First-principles data

Compound & Symmetry & System & Theory & Result \\
\hline
RbCeTeS & R3m, #160 & - & r2SCAN+rVV10 & convex hull distance ΔE$_{hull}$ 28 meV per atom; cohesive energy 4.56 eV per atom; mass density 4.66 g/cm³; DFT+SOC formation energy -1.864 eV per atom \\
RbScPuBr6 & P-31c & - & r2SCAN+rVV10 & elastic tensor component C$_{11}$ 29.3 GPa; elastic tensor component C$_{12}$ 17.6 GPa; elastic tensor component C$_{13}$ 12.1 GPa; elastic tensor component C$_{33}$ 10.8 GPa; elastic tensor component C$_{44}$ 7.8 GPa; elastic tensor component C$_{15}$ 3.9 GPa \\
LiCrV(P$_{2}$O$_{7}$)$_{2}$ & P1, #1 & - & r2SCAN+U & Cr NQCC (absolute value) 6.93 MHz; highest-frequency Cr NQR line 3.77 MHz; electric field gradient (EFG) V$_{zz}$ at vanadium nuclei 6.63 ×10²¹ V/m²; EFG asymmetry parameter η at the V site 0.44; V NQCC (absolute value) 8.34 MHz; highest-frequency V NQR line 1.75 MHz \\
TiRhNi4 & F-43m & - & r2SCAN+rVV10 & computed VBM–CBM gap 0.00 eV \\
ThReB$_{4}$ & Cmmm, #65 & - & r2SCAN & interband contribution to ε$_{2}$ at 0.5 eV 24; interband contribution to ε$_{2}$ at 0.75 eV 22; interband contribution to ε$_{2}$ at 1 eV 17; interband contribution to ε$_{2}$ at 1.25 eV 20; interband contribution to ε$_{2}$ at 1.5 eV 15; interband contribution to ε$_{2}$ at 2 eV 14 \\
huntite-type yttrium chromium borate & - & - & r2SCAN+U & yttrium 4d occupation number per atom 1.0; centroid of the occupied Y 4d PDOS (E$_{VBM}$ = 0) -4.07 eV; chromium 3d occupation number per atom 4.0; centroid of the occupied Cr 3d PDOS (E$_{VBM}$ = 0) -2.25 eV; boron 2p occupation number per atom 1.0; centroid of the occupied B 2p PDOS (E$_{VBM}$ = 0) -5.60 eV \\
La$_{6}$Mg$_{23}$Sb & Fm$\bar{3}$m, #225 & (111) surface plane, 3 Mg termination above 3 La & r2SCAN & work function φ 3.44 eV \\
Cs3MgH5 & I4/mcm & (101) surface, ending in half a plane of H over H and Cs & r2SCAN & vertical relaxation of surface hydrogen (negative towards the centre of the slab) -0.29 Å \\